Calculations on monoclinic ClKO3 (space group P2_1/m, #11) with revTPSS yield a unit cell volume of 186.6 Å³, a number of atoms in the cell of 10 and a volume per atom of 18.66 Å³.
Calculations on monoclinic S2Sb2Te (space group C2/m, #12) with r2SCAN+D3(BJ) yield a unit cell volume (Z = 2) of 268.7 Å³ and a volume per atom of 26.87 Å³.
Calculations on triclinic HfLi2O5V2 (space group P-1, #2) with r2SCAN yield a unit cell volume of 193.0 Å³, a number of atoms in the cell of 20 and a volume per atom of 9.650 Å³.
Calculations on monoclinic Ba(IO3)2·H2O (space group C2/c, #15) with RPBE yield a unit cell volume of 880.3 Å³ and a number of atoms in the cell of 48.
With r2SCAN, we obtain for orthorhombic-I O2Zr a unit cell volume (Z = 8) of 271.2 Å³ and a volume per atom of 11.30 Å³.
With HSE06, we obtain for HfZn7 (space group Fm-3m) a unit cell volume (32 atoms) of 520.4 Å³.
Calculations on cubic PdTeTl (space group P2_13, #198) with r2SCAN yield a unit cell volume of 303.8 Å³, a number of formula units Z of 4 and a volume per atom of 25.32 Å³.
With r2SCAN, we obtain for Ba2Ag4ZnGa3 (space group P-4m2) a unit cell volume of 233.9 Å³ and a number of formula units Z of 1.
With PBEsol, we obtain for rhombohedral Pb4SeTe3 (space group R3m, #160) a unit cell volume (hexagonal axes) of 782.8 Å³, a number of formula units Z of 3 and a volume per atom of 32.62 Å³.
Calculations on rhombohedral Br2CsI4Rb (space group R-3m, #166) with r2SCAN yield a unit cell volume (hexagonal axes) of 1071 Å³ and a number of formula units Z of 3.
Calculations on monoclinic Au3CuMg2Zn10 (space group Cm, #8) with PET-OMat-S (machine-learned potential) yield a unit cell volume (32 atoms) of 520.8 Å³.
Calculations on tetragonal Cd2MgSn2Te5 (space group I-4m2, #119) with r2SCAN yield a unit cell volume of 774.2 Å³ and a number of atoms in the cell of 20.
Calculations on CsSnF3 (space group R3m) with LDA yield a unit cell volume (hexagonal axes) of 302.4 Å³, a number of formula units Z of 3 and a volume per atom of 20.16 Å³.
With r2SCAN, we obtain for orthorhombic Ga2O6TiZn (space group Imm2, #44) a unit cell volume (80 atoms) of 863.2 Å³.
With RPBE, we obtain for orthorhombic AlAs4In3 (space group Pmm2, #25) a unit cell volume of 232.9 Å³ and a number of formula units Z of 1.
With SevenNet-l3i5 (machine-learned potential), we obtain for Rb2InAlS4 (space group P2/m) a unit cell volume of 192.5 Å³ and a number of atoms in the cell of 8.